Calculations on CuU2AsN2 (P63/mmc) with r²SCAN (remark: the crystal is unstable) yield an energy given off in reacting with ice of 1.80 eV per molecule.
With r²SCAN, we obtain for orthorhombic U3Fe4Ge4 (#71) (remark: the crystal is unstable) an energy given off in reacting with ice of 3.58 eV per molecule.
Calculations on orthorhombic UFeB4 (#55) with r²SCAN yield an energy given off in reacting with ice of 2.22 eV per molecule.
Calculations on tetragonal UCuP2 (#139) with r²SCAN (remark: the crystal is unstable) yield an energy given off in reacting with ice of 1.33 eV per molecule.
Calculations on hexagonal UPdSn (#194) with r²SCAN yield an energy given off in reacting with ice of 2.87 eV per molecule.